DFT results

With DFT (r2SCAN), we obtain for FeScSi (Pnma) an electrons per atom (filled shells, Sc 3d) of 2.0, a band centre from the Fermi level (filled shells, Sc 3d) of -1.97 eV, an electrons per atom (filled shells, Fe 3d) of 6.8, a band centre from the Fermi level (filled shells, Fe 3d) of -2.49 eV, an electrons per atom (filled shells, Si 3p) of 3.3 and a band centre from the Fermi level (filled shells, Si 3p) of -3.04 eV.